Calculated properties

[r2SCAN meta-GGA] SrAgScSe3 (C2/m): principal EFG component V_zz at the Ag site = -5.12 ×10²¹ V/m², asymmetry parameter η of the Ag EFG tensor = 0.06, principal EFG component V_zz at the Sr site = 3.22 ×10²¹ V/m², asymmetry parameter η of the Sr EFG tensor = 0.74, magnitude of e²qQ/h at the Sr site = 23.7 MHz, highest-frequency Sr NQR line = 3.77 MHz
[r2SCAN meta-GGA] ScCmO4 (P4/mmm): principal EFG component V_zz at the Sc site = 0.59 ×10²¹ V/m², asymmetry parameter η of the Sc EFG tensor = 0.00, magnitude of e²qQ/h at the Sc site = 3.15 MHz, highest-frequency Sc NQR line = 0.674 MHz, principal EFG component V_zz at the O site = 3.91 ×10²¹ V/m², asymmetry parameter η of the O EFG tensor = 0.91
[r²SCAN+rVV10] BaCoP (P4/nmm): principal EFG component V_zz at the Ba site = -12.0 ×10²¹ V/m², asymmetry parameter η of the Ba EFG tensor = 0.00, magnitude of e²qQ/h at the Ba site = 68.4 MHz, highest-frequency Ba NQR line = 34.2 MHz, principal EFG component V_zz at the Co site = -2.79 ×10²¹ V/m², asymmetry parameter η of the Co EFG tensor = 0.00
[r²SCAN+rVV10] Y2ScIn3Te6 (C2/m): principal EFG component V_zz at the Y site = -0.45 ×10²¹ V/m², asymmetry parameter η of the Y EFG tensor = 0.63, principal EFG component V_zz at the Sc site = -0.67 ×10²¹ V/m², asymmetry parameter η of the Sc EFG tensor = 0.69, magnitude of e²qQ/h at the Sc site = 3.55 MHz, highest-frequency Sc NQR line = 0.723 MHz
[r²SCAN+rVV10] AgVICl6 (P1): principal EFG component V_zz at the I site = 164 ×10²¹ V/m², asymmetry parameter η of the I EFG tensor = 0.24, magnitude of e²qQ/h at the I site = 2726 MHz, highest-frequency I NQR line = 808 MHz
[r²SCAN+U+rVV10] TlBaCrCl6 (P-31c): principal EFG component V_zz at the Tl site = 4.80 ×10²¹ V/m², asymmetry parameter η of the Tl EFG tensor = 0.00, principal EFG component V_zz at the Ba site = 9.61 ×10²¹ V/m², asymmetry parameter η of the Ba EFG tensor = 0.00, magnitude of e²qQ/h at the Ba site = 54.9 MHz, highest-frequency Ba NQR line = 27.4 MHz
[r2SCAN meta-GGA] La4Mg3Al (P4/mmm): principal EFG component V_zz at the Al site = -1.29 ×10²¹ V/m², asymmetry parameter η of the Al EFG tensor = 0.00, magnitude of e²qQ/h at the Al site = 4.57 MHz, highest-frequency Al NQR line = 1.37 MHz
[r2SCAN meta-GGA] GdMgAg (P-62m): principal EFG component V_zz at the Gd site = 4.95 ×10²¹ V/m², asymmetry parameter η of the Gd EFG tensor = 0.19, magnitude of e²qQ/h at the Gd site = 152 MHz, highest-frequency Gd NQR line = 76.5 MHz, principal EFG component V_zz at the Mg site = -0.34 ×10²¹ V/m², asymmetry parameter η of the Mg EFG tensor = 0.15
[r²SCAN+U] Zn2Cr2O7 (Cm): principal EFG component V_zz at the Zn site = -3.58 ×10²¹ V/m², asymmetry parameter η of the Zn EFG tensor = 0.64, magnitude of e²qQ/h at the Zn site = 10.6 MHz, highest-frequency Zn NQR line = 2.97 MHz
[r2SCAN meta-GGA] LuCd2SbO6 (R3): principal EFG component V_zz at the Lu site = 2.18 ×10²¹ V/m², asymmetry parameter η of the Lu EFG tensor = 0.00, magnitude of e²qQ/h at the Lu site = 184 MHz, highest-frequency Lu NQR line = 39.3 MHz, principal EFG component V_zz at the Sb site = 0.26 ×10²¹ V/m², asymmetry parameter η of the Sb EFG tensor = 0.00
[r2SCAN meta-GGA] Y2Pt3Al4Si (P-4m2): principal EFG component V_zz at the Y site = 5.40 ×10²¹ V/m², asymmetry parameter η of the Y EFG tensor = 0.39, principal EFG component V_zz at the Si site = -4.20 ×10²¹ V/m², asymmetry parameter η of the Si EFG tensor = 0.00
[r2SCAN meta-GGA] Nd2SiO4Se (Pbcm): principal EFG component V_zz at the Si site = 2.15 ×10²¹ V/m², asymmetry parameter η of the Si EFG tensor = 0.13, principal EFG component V_zz at the Se site = 3.32 ×10²¹ V/m², asymmetry parameter η of the Se EFG tensor = 0.45
[r²SCAN+rVV10] BaNiSb2 (Fmm2): principal EFG component V_zz at the Ba site = -3.02 ×10²¹ V/m², asymmetry parameter η of the Ba EFG tensor = 0.04, magnitude of e²qQ/h at the Ba site = 17.2 MHz, highest-frequency Ba NQR line = 8.62 MHz, principal EFG component V_zz at the Ni site = -0.19 ×10²¹ V/m², asymmetry parameter η of the Ni EFG tensor = 0.54
[r2SCAN meta-GGA] Cr4RuPd (F-43m): principal EFG component V_zz at the Cr site = -5.92 ×10²¹ V/m², asymmetry parameter η of the Cr EFG tensor = 0.00, magnitude of e²qQ/h at the Cr site = 21.5 MHz, highest-frequency Cr NQR line = 10.7 MHz, principal EFG component V_zz at the Ru site = 0.00 ×10²¹ V/m², principal EFG component V_zz at the Pd site = 0.00 ×10²¹ V/m²
[r2SCAN meta-GGA] SrTh(BO3)2 (R-3): principal EFG component V_zz at the Sr site = -3.98 ×10²¹ V/m², asymmetry parameter η of the Sr EFG tensor = 0.00, magnitude of e²qQ/h at the Sr site = 29.4 MHz, highest-frequency Sr NQR line = 4.90 MHz, principal EFG component V_zz at the Th site = -28.0 ×10²¹ V/m², asymmetry parameter η of the Th EFG tensor = 0.00
[r2SCAN meta-GGA] CoPd3 (R-3m): principal EFG component V_zz at the Co site = 0.68 ×10²¹ V/m², asymmetry parameter η of the Co EFG tensor = 0.00, magnitude of e²qQ/h at the Co site = 6.87 MHz, highest-frequency Co NQR line = 1.47 MHz